Compound, Space group, Functional, Remark, Net magnetic moment [μB/formula unit]
orthorhombic Ag5IrSc6, Cmmm, r2SCAN, -, 0.00
cubic Heusler GeMn3, Fm-3m, PW91, doubtful; another spin order may be lower, 1.03
tetragonal Co5Ge2Si3, P4/mmm, PBE, another spin order may be lower, 2.97
EuPdZn2In2, Cmcm, PBE+U, another spin order may be lower, 7.28
monoclinic Ag2Se6UV2, C2/m, r2SCAN, -, 6.00
CsCuCdSb4, I-4m2, r2SCAN+rVV10, -, 0.00
trigonal LiMnO4Rh, P3121, r2SCAN+U, the magnetic order is undecided, 2.00
Cu6GaGe, Pmm2, r2SCAN, -, 0.00
trigonal MoSn2Te5, P312, r2SCAN+rVV10, -, 0.00
monoclinic Ni2O5W, Cc, r2SCAN+U, -, 0.00
cubic F12IrMn3, Im-3m, r2SCAN, another spin order may be lower, 12.0
tetragonal MoO2Y2, I4/mmm, r2SCAN+SOC, not the ground state, 3.98